compound & space group & case & theory & remark & result \\
\hline
Bi₁₆O₂₅ & I-42m, tetragonal & - & r2SCAN shifted to the HSE06 gap & - & refractive index extrapolated to infinite wavelength 2.98; electronic dielectric constant 8.87; refractive index n (λ = 589 nm) 2.46; Δn (long-wavelength limit) 0.467; optical anisotropy Δn (589 nm) 0.098; threshold energy for direct absorption of 1 per micrometer 0.55 eV \\
Hf₅Te₄ & I4/m, tetragonal & - & vdW-DF2 & - & electronic DOS in a window of about ±0.2 eV centered on the Fermi energy 0.558 states/eV per atom \\
InSn₄Bi & C2/m, monoclinic & - & DFT-r2SCAN & - & real dielectric function ε_1(633 nm) -34; ε″(633 nm) 24 \\
glassy Hf₀.₉₁Si₀.₀₉O₂ & - & - & r2SCAN+rVV10 & a learned potential made the glass; this method failed its lab check; its conductivities tend to be low & κ_AF(600 K) 0.938 W m-1 K-1 \\
Sr₃Sb & Pnma, orthorhombic & - & r2SCAN+rVV10 & - & magnetization M 0.25 Bohr magnetons per atom \\
SiP₄Se₇ & P-3m1, trigonal & - & rVV10 & - & lowest Γ-point phonon frequency excluding acoustic modes (imaginary reported as negative) -137.6 cm⁻¹ \\
CaAu₂In₂ & - & film, in (100) orientation,, about 9 Å thick (on the ordered crystal's own axes), with Ge for the outermost In & DFT-HSE06 & - & theoretical energy gap 0.00 eV \\
FrZnI₃ & Cmc2₁, orthorhombic & - & r2SCAN+rVV10 & without LO-TO splitting & top zone-centre optical mode 197 cm⁻¹ \\
TlReOBr4 & C2/m & - & DFT-HSE06 & - & maximum magnitude of the atomic-sphere moment μ(Re) 0.81 Bohr magnetons \\
In₂Al₅P₇ & I-4m2, tetragonal & - & DFT-r2SCAN & - & lowest Γ-point phonon frequency excluding acoustic modes (imaginary reported as negative) 56.35 cm⁻¹; directionally averaged lattice thermal conductivity κ_L at 300 K 30.90 W m-1 K-1; κ_L (⊥ c, 300 K) 39.98 W m-1 K-1; average lattice thermal conductivity of the isotopically pure crystal at 300 K 30.95 W m-1 K-1 \\
4H-Ge & - & substitutional As atom, site 4f at 1/3 2/3 0.16, in the growth that favours it most & r2SCAN with HSE06 band edges & - & formation energy in the +1 charge state with the Fermi level at the valence band maximum 0.29 eV; formation energy in the 0 charge state with the Fermi level at the valence band maximum 0.86 eV; formation energy in the -1 charge state with the Fermi level at the valence band maximum 2.06 eV \\
HfTe & Pnma, orthorhombic & - & DFT-r2SCAN & - & real dielectric function ε_1(633 nm) 7.3; ε″(633 nm) 14 \\
BaTe3 & P-421m & Sb on Te's site, site 2c at 0 0.5 0.12 & DFT-HSE06 & - & (+1/0) charge transition level above the VBM 0.41 eV; (+1/0) charge transition level below the CBM 1.09 eV; (0/-1) charge transition level above the VBM 0.63 eV; (0/-1) charge transition level below the CBM 0.87 eV \\
RbBaP₃O₉·3H₂O & P-1, triclinic & - & r2SCAN0 & - & theoretical minimum vertical gap between the valence and conduction bands 8.27 eV; density 2.97 g/cm³; ΔE vs. competing phases 42 meV/atom \\
Au (111) on top of TiN (001) & - & - & r2SCAN+rVV10 & - & interfacial work of separation 1.76 J/m²; adhesion work (no more than twice the surface energy of the metal) 1.76 J/m²; contact angle 63.9 °; interface spacing 2.63 Å \\
RbHgF₃ (110)/CdCN₂ (01-12) heterointerface & - & - & r2SCAN+rVV10 with HSE06 band edges & - & valence band offset (RbHgF₃ relative to CdCN₂) -1.36 eV; conduction band offset (RbHgF₃ relative to CdCN₂) -2.73 eV \\
KVBr₆ & C2/m, monoclinic & - & N12 & without LO-TO splitting & top zone-centre optical mode 234 cm⁻¹ \\
Hg₅AuCu₂ & I4/mmm, tetragonal & - & DFT-PBEsol & - & electronic DOS in a window of about ±0.4 eV centered on the Fermi energy 0.316 states/eV per atom; highest Γ-point phonon frequency of the simulation cell 152.1 cm⁻¹ \\
Ca₃ZnO & Pm-3m, cubic & - & MACE-MPA-0 (machine-learned potential) & without LO-TO splitting & top zone-centre optical mode 244 cm⁻¹ \\
Na₃YCr₂S₆ & C2/m, monoclinic & - & DFT-r2SCAN & - & ΔH_f -1.52 eV/atom \\
Sr₂GeSe₄ (100)/GeSe (001) junction & - & - & r2SCAN+rVV10 & - & interfacial work of separation 0.47 J/m²; minimum interfacial distance 2.84 Å; interface dipole potential -1.14 eV \\
LaW2Si2C & P4/mmm & - & DFT-PBEsol & - & electronic DOS in a window of about ±0.4 eV centered on the Fermi energy 0.443 states/eV per atom \\
La₂IrAuZn₄ & Amm2, orthorhombic & - & DFT-r2SCAN & - & spectral reflectance R(λ) at 450 nm 53 %; spectral reflectance R(λ) at 550 nm 54 %; spectral reflectance R(λ) at 633 nm 57 %; spectral reflectance R(λ) at 650 nm 57 % \\
alpha-BaZr(PO₄)₂ & C2/m, monoclinic & - & DFT-r2SCAN & - & density 3.85 g/cm³; cohesive energy 6.18 eV/atom \\
Cr2Pt6B & Fm-3m & - & DFT-r2SCAN & - & electron occupation of the 3d subshell per chromium atom 4.8; mean energy of the filled chromium 3d states measured from the Fermi level -1.71 eV; electron occupation of the 5d subshell per platinum atom 9.0; mean energy of the filled platinum 5d states measured from the Fermi level -3.55 eV; electron occupation of the 2p subshell per boron atom 2.6; mean energy of the filled boron 2p states measured from the Fermi level -6.06 eV \\
RaPbBr₄ & P4/mmm, tetragonal & - & r2SCAN+rVV10 & - & m_h (∥ ab) 0.94 m_0; hole effective mass along [001] 3.9 m_0 \\
MgZn₄Co₆O₁₆ & Cm, monoclinic & - & r2SCAN+U & - & effective DOS N_v (T = 300 K) 1.3e+21 cm⁻³; splitting between the top valence band and the next same-spin band 0.00 eV; separation of the valence-band edges of the two spin channels 0.01 eV \\
CuPuF₆ & P-1, triclinic & - & r2SCAN+U & - & shortest Cu–F bond length 1.91 Å; shortest Pu–F bond length 2.12 Å \\
YSb(20-21) slab & P-6m2, hexagonal & - & DFT-r2SCAN & - & surface energy γ 0.84 J/m² \\
Zr₅Zn₃ & Im-3m, cubic & - & DFT-r2SCAN & - & bulk modulus K 103 GPa \\
Ru₂Sb₃As & Pm, monoclinic & 121Sb nuclear gamma resonance (NGR) spectrum & DFT-r2SCAN & - & average Mössbauer isomer shift (IS) referenced to InSb -0.07 mm/s \\
Ti₂Co₂IrPtAl₂ & P-4m2, tetragonal & - & DFT-r2SCAN & - & saturation magnetization 0.013 T; spin polarization at the Fermi level 15 % \\